## MoSi₂ (molybdenum disilicide) [P4/mmm]
DFT-PBEsol results
unit cell volume: 46.71 Å³
number of formula units Z: 1

## AsO₇SbSi [P6₃]
SevenNet-0 (machine-learned potential) results
unit cell volume (20 atoms): 288.5 Å³
volume per atom: 14.42 Å³

## Pt5PdS12 [C2/m]
PET-MAD-S 1.6+D3(BJ) (machine-learned potential) results
unit cell volume: 678.0 Å³
number of atoms in the cell: 36

## Al₂TaW [P3m1]
EAM (force field) results
unit cell volume (12 atoms): 210.3 Å³

## BaCaSb [P-62m]
r2SCAN+rVV10 results
unit cell volume: 327.5 Å³
number of formula units Z: 3

## CoMn₂Si [I4/mmm]
DFT (r2SCAN) results
unit cell volume (16 atoms): 182.9 Å³
volume per atom: 11.43 Å³

## chalcopyrite magnesium silicon phosphide [I4̄2d]
AM05 results
unit cell volume (16 atoms): 332.6 Å³

## CsLuTe2 [P63/mmc]
DFT (LDA) results
unit cell volume (Z = 2): 282.1 Å³
volume per atom: 35.26 Å³